* Cu3S3Y [R-3]: PBE formation energy -0.87 eV per atom
* Cr2Na2O7 [C2]: PBE formation energy -1.86 eV per atom [observed: Cr2Na2O7 (P-1): formation enthalpy -1967 kJ/mol (298 K)]
* Br4Ga2I3K [P1]: r2SCAN+rVV10 formation energy -1.01 eV per atom
* BBe2Cl2KO3 [R32]: r2SCAN+rVV10 formation energy -2.59 eV per atom
* Al2As2Ga2PSb [Cm], (2,2) superlattice: PET-OMAD-S+D3(BJ) (machine-learned potential) formation energy -0.24 eV per atom
* LiMgSr2 [Pm-3m]: r2SCAN formation energy -0.02 eV per atom
* Al5NbTaTi [P4/mmm]: r2SCAN formation energy -0.39 eV per atom
* Cl12Li2PbZn3 [P-31m]: r2SCAN formation energy -1.36 eV per atom